Simulation summary

At the DFT (r2SCAN) level, orthorhombic La2Al3Ge4 (#64) shows a density of 5.75 g cm⁻³, a decomposition energy (negative if stable) of 40 meV atom⁻¹, an energy of cohesion of 4.34 eV atom⁻¹ and a D(E_F) of 0.31 per eV per atom.

According to PW91, tetragonal ordered In0.5Ga0.5N (#115) (uniaxial [001] strain of -2.4%) has a ΔE vs. the undeformed cell of 2.894 meV atom⁻¹ and a uniaxial tensile stress (negative in compression) of -2.649 GPa.

According to r2SCAN+rVV10, rhombohedral InGa3BiSb3 (#160) has a density of 6.07 g cm⁻³, a decomposition energy (negative if stable) of 28 meV atom⁻¹, an energy of cohesion of 2.97 eV atom⁻¹ and a D(E_F) of 0.00 per eV per atom.

According to HSE06, of the electrons alone, at long wavelengths, monoclinic Mg2Te3O8 (#15) has a birefringence of 0.239 and a real part of the refractive index of 1.864.

According to hybrid DFT (HSE06), orthorhombic AlSBr (#62) has a calculated minimum direct energy gap of 3.73 eV.

According to an independent-particle absorption spectrum (r2SCAN+rVV10, shifted to HSE06's gap), orthorhombic BaCuScTe3 (#63) has a 589 nm birefringence of 0.810, an index of refraction at 589 nm of 3.67 and a calculated absorption onset offset E_onset − E_g of 0.44 eV.

At the DFT (r2SCAN) level, MnTiO4 (I41/a) shows a max. atomic moment of 2.44 μB, a J_s of 0.00 T and an energy by which FM order is favored over the best competing order of -14 meV per magnetic atom.

At the DFT (r2SCAN) level, triclinic Ca7Mg5Te4O24 (#1) shows a static dielectric constant ε_0 of 14.1.

According to r2SCAN+rVV10, harmonic, tetragonal CuCd2GaTe4 (#121) has a highest frequency in the r²SCAN phonon dispersion of 204 cm⁻¹, a r2SCAN imaginary soft-mode frequency (most negative value, 0 if none) of 0 cm⁻¹, a min ω_opt(Γ) (r2SCAN, < 0 if imaginary) of 43 cm⁻¹, an average vibrational frequency of Cu (r2SCAN) of 117 cm⁻¹, a 1D u_rms(Cu) at 0 K (r2SCAN) of 0.0543 Å and a vdW-corrected r2SCAN mean force constant ⟨k⟩ of Cu atoms of 59 N/m.

At the DFT (r2SCAN) level, cubic HgGa2 (#225) shows an electronic density of states near the Fermi level (within about 0.2 eV) of 0.341 states/eV per atom.

According to crystal optics for second-harmonic generation (r2SCAN's bands, shifted to HSE06's gap), triclinic Na2As2SeS3 (#1) (wavelength: 1550) has a walk-off angle ρ for the best phase-matched direction at 1550 nm of 8.5 °, a 1550 nm birefringence of 0.409 and a min. phase-matched λ_2ω of 600 nm.

At the DFT-PBE level, cubic carbon (C) (#227) (+1.2% isotropic strain within the (001) plane) shows a ΔE vs. the undeformed cell of 5.683 meV atom⁻¹ and an average in-plane stress (tensile positive) of 12.70 GPa.